We ran r²SCAN on a sheet of Nb2Pt2Se3STe4 (remark: doubtful: a reported test of magnetic order or of stability may not show what is said of it) and found that its mixing enthalpy ΔH_mix with respect to NbPtSe2Te2 and NbPtS2Te2 in the same 2D structure is -7.000 meV/atom.